Computed values

Ti2B3 [Cmcm] (gap: HSE06) was studied in r2SCAN, with independent particles, where its thickness for an optical density of 3 at 193 nm equals 55 nm, its film's refractive index n at 193 nm equals 1.88 and its film's extinction coefficient k at 193 nm equals 1.92.